First-principles data

| Crystal | Space group | Case | Functional | Result |
|---|---|---|---|---|
| triclinic C17H14NOP | P-1 | - | r²SCAN + spin-orbit coupling | spin-orbit-induced spin splitting in the valence band 0.00 meV; valence-band spin-splitting constant 0.00 eV Å; energy separation of the spin-split conduction bands 0.00 meV; spin-splitting parameter α of the conduction band 0.00 eV Å |
| laurite (RuS2) | - | - | r²SCAN | 1D u_rms(Ru) at 298 K 0.048 Å; 1D u_rms(S) at 298 K 0.055 Å |
| Hf2ZrTi3N6 | C2/m | at 6 GPa | HSEsol+SOC | calculated VBM–CBM gap 0.00 eV |
| K2Ag2GeSe4 | Fddd | - | r²SCAN+rVV10 shifted to the HSE06 gap | calculated offset of the absorption onset above the band gap 0.27 eV; energy at which direct absorption first reaches 10 per micrometre 2.80 eV; direct optical absorption coefficient α at λ = 589 nm 0.00 per μm; theoretical maximum power conversion efficiency of a 0.5 μm thick solar cell from direct absorption 13.7 % |